CsGaHfCl6 (P-31c)
functional: HSE06
calculated band gap: 4.25 eV

tetragonal gadolinium molybdate
functional: r2SCAN and HSE06
static dielectric constant: 8.4
experiment: Gd2Mo3O12 (Pba2): static permittivity 10 (298 K, unclamped)

Cu2 Ge1 Si1 Y2 (#187)
functional: r²SCAN
nearest neighbours (Cu–Ge): 2.39 Å
nearest neighbours (Cu–Si): 2.39 Å
nearest neighbours (Y–Cu): 3.05 Å

Ac2 Ag1 Ni1 O6 (#14)
functional: r2SCAN+U
states at the Fermi level: 0.15 per eV per atom

PbSe2O5 (P21/c)
functional: r2SCAN shifted to the HSE06 gap
refractive index at 589 nm (at 18° from a): 2.04
refractive index at 589 nm (at 39° from c): 2.06
refractive index at 589 nm (along b): 2.09

Rb3 Sc2 Se6 Ti1 (#12)
functional: r2SCAN+rVV10
mean Bader charge (Rb): 0.78 e
mean Bader charge (Sc): 1.82 e
mean Bader charge (Ti): 1.65 e
mean Bader charge (Se): -1.27 e

ZrV2Al4 (I4/mmm)
functional: r²SCAN
electrons per atom (filled shells, Zr 4d): 3.2
band centre from the Fermi level (filled shells, Zr 4d): -1.85 eV
electrons per atom (filled shells, V 3d): 4.0
band centre from the Fermi level (filled shells, V 3d): -1.62 eV
electrons per atom (filled shells, Al 3p): 2.3
band centre from the Fermi level (filled shells, Al 3p): -3.19 eV

Cr1 Nb2 S6 (#12)
functional: r2SCAN+rVV10
remark: without LO-TO splitting
highest zone-center phonon frequency: 403 cm⁻¹

Cu4Au (Immm)
functional: r²SCAN
volume: 12.8 Å³ per atom

Zr2AuGa (Pmmm)
functional: PET-OMat-S (machine-learned potential)
lowest optical phonon at the zone centre (negative if imaginary): 94.27 cm⁻¹

kosmochlor (NaCrSi2O6)
functional: r2SCAN+U
vibrational free energy (50 K): 90 meV/atom
vibrational free energy (100 K): 90 meV/atom
vibrational free energy (200 K): 84 meV/atom
vibrational free energy (298 K): 73 meV/atom
vibrational free energy (600 K): 6 meV/atom
vibrational free energy (1000 K): -135 meV/atom

sodium iron(III) sulfate (NaFe(SO4)2) (#12)
functional: r2SCAN+U
hole mass (at 34° from c): 2.0 m_e
hole mass (along b): 2.9 m_e
hole mass (at 34° from the normal to the bc plane): 14 m_e

Ni6 Sn1 Ta1 (#123)
functional: LAK
density of states within about 0.2 eV of the Fermi level: 0.538 states/eV per atom

WCu2Al (P4/mmm)
functional: r2SCAN+SOC
density of states within about 0.2 eV of the Fermi level: 0.228 states/eV per atom

Zn2TiO4 (P4322), Zn 2p core level, reference: zinc, in space group 194
functional: r²SCAN
binding energy from the valence band top: 1019.54 eV
binding energy shift: -2.26 eV
initial state part of the shift: -4.22 eV
screening part of the shift: 1.96 eV

Mn1 Sb3 (#62)
functional: r²SCAN
states at Fermi level with spin-orbit coupling: 0.36 per eV per atom